DFT results

- Cs12BaSn5I12 (P3m1): r2SCAN conventional cell volume (30 atoms) 1592 Å³, volume per atom 53.06 Å³
- Mo8Al3B (P422): r2SCAN conventional cell volume 174.1 Å³, number of formula units Z 1
- tetragonal zinc(II) fluoride: r2SCAN conventional cell volume 69.54 Å³, number of formula units Z 2
- KNiO2 (C2/m): r²SCAN+U conventional cell volume (Z = 2) 94.40 Å³
- Mg8In3Bi2 (Cmmm): r2SCAN conventional cell volume (26 atoms) 685.6 Å³
- Y2Cu3Si (R-3m): HSE12s conventional cell volume (hexagonal axes, 18 atoms) 313.0 Å³
- Cd7Zn2(OH)Se2S6Cl (P21/m): HSE06+D3 conventional cell volume 897.2 Å³, number of atoms in the cell 40
- Ca3Ta2O3S4 (P63): r2SCAN conventional cell volume (24 atoms) 447.1 Å³
- Sc2InAl3N6 (P-3m1): r2SCAN conventional cell volume (Z = 1) 120.5 Å³
- Ba2SrP2O8 (R-3m): HSE06 conventional cell volume (hexagonal axes, Z = 3) 554.8 Å³
- KMo3As3 (P63/m): r²SCAN+rVV10 conventional cell volume 319.6 Å³, number of atoms in the cell 14, volume per atom 22.83 Å³
- GaAl3As4 (Amm2): PET-OMat-S (machine-learned potential) conventional cell volume (16 atoms) 377.8 Å³